First-principles data

Crystal; Space group; System; Theory; Remark; Result
TiHfTaSe6; Cm; sheet, 1 layer; rVV10; -; cleaving energy 0.44 J/m²
ScGaAl; P-6m2; W substituting for Sc, 1 in 12; DFT-r2SCAN; -; electronic density of states near the Fermi level (within about 0.4 eV) 0.344 states/eV per atom
As substituting for Si at the MoSi₂(110)/Si(111) interface; -; incorporated dose: 1.95x10^14 at/cm2; DFT-r2SCAN; "an idealized interface; this method failed its lab check"; "n-type SBH 0.16 eV; ΦBp 0.62 eV"
Au1 Sc2 Zn2; Cm; -; DFT-r2SCAN; -; "unscreened intraband plasma energy 2.53 eV; minimum unscreened ħω_p over polarizations 2.07 eV; position of the lowest plasmon resonance 12.73 eV; plasmonic quality factor −ε1/ε2 at 633 nm 0.39; solar absorptance αs (opaque) 39 %; T_vis of a 10 nm film 33 %"
Y3MgNi2; P4/mmm; -; DFT-r2SCAN; -; volume per atom 22.1 Å³ per atom
Te4 W3; R3̄; -; r2SCAN+rVV10; metallic, and in good metals electrons carry most of the heat; "K/μ 2.40; longitudinal acoustic velocity 2.64 km/s; vt 1.36 km/s; Debye sound velocity vD 1.53 km/s; characteristic Debye temperature Θ 154 K; minimum lattice thermal conductivity 0.34 W/m-K"
Ge1 Mg1 Pt2; Cmcm; -; DFT-r2SCAN; -; "NN Pt–Ge separation 2.49 angstrom; NN Mg–Pt separation 2.80 angstrom"
Br2 Se2 Zr1; C2/m; S-for-Br substitution (SBr), sublattice concentration 1/12; r2SCAN+D3(BJ); -; "total magnetic moment per cell 1 μB; largest local magnetic moment (spin contribution) 0.196 μB"
B2 C6 Ca1; Amm2; -; r2SCAN+rVV10; -; "theoretical density 2.17 g cm⁻³; ΔE vs. competing phases 55 meV per atom; cohesive energy 6.98 eV per atom"
antiperovskite Sc3InN; Pm-3m; -; DFT-r2SCAN; -; net spin moment 0.00 μ_B/atom
C₁₉H₁₃CoNO₅; C2/c; -; r2SCAN+rVV10; -; "conduction-band density-of-states effective mass 3.5 mₑ; conduction band effective density of states Nc at 300 K 1.7e+20 per cm³; energy of the next same-spin conduction band above the lowest conduction band 0.19 eV; effective mass of a hole (m*h) 36 mₑ; mdh* 12 mₑ; Nv at 300 K 1.1e+21 per cm³"
Au1 Ca3 Pt8; R3m; -; DFT-r2SCAN; -; "G-modulus 65.5 GPa; Young's modulus (Y) 172 GPa; Poisson coefficient 0.32; theoretical density 14.3 g cm⁻³; bulk modulus B 156 GPa; universal anisotropy index A^U 0.28"